| formula | symmetry | theory | result |
|---|---|---|---|
| Co3Pt6Ni2Pd | P-1 | PBEsol | unit cell volume (12 atoms) 160.5 Å³ |
| Ti2Ru3P2 | R3m | HSE06 | unit-cell volume (hexagonal axes, 21 atoms) 291.8 Å³ |
| Sr2ZnSn2OS6 | P-421m | AM05 | unit-cell volume (24 atoms) 591.8 Å³ |
| GaAlAsSb | R3m | PET-OMAD-S+D3(BJ) (machine-learned potential) | cell volume V (hexagonal axes, 12 atoms) 297.4 Å³; volume per atom 24.79 Å³ |
| Ba3Pd2Ga2 | Immm | PBEsol | volume of the unit cell (Z = 2) 403.0 Å³ |
| BaDyO6I | P312 | PBEsol | unit cell volume (Z = 1) 149.9 Å³ |
| WVC2 | R-3m | PBEsol | unit cell volume (hexagonal axes) 114.3 Å³; number of atoms in the cell 12 |
| B2 iron monoaluminide | - | PBEsol | conventional cell volume (2 atoms) 23.04 Å³; volume per atom 11.52 Å³ |
| MnSc2Se2S2 | Cm | r2SCAN | volume of the unit cell 302.4 Å³; number of formula units Z 2 |
| K2Ta2SeS3 | P3m1 | PBEsol | unit-cell volume 159.8 Å³; number of formula units Z 1; volume per atom 19.97 Å³ |
| Ca3Hf5C5O3 | P4/mmm | r2SCAN | unit cell volume (32 atoms) 414.1 Å³ |
| α-germanium(II) sulfide | - | r²SCAN+D4 | cell volume V 174.2 Å³; number of formula units Z 4; volume per atom 21.77 Å³ |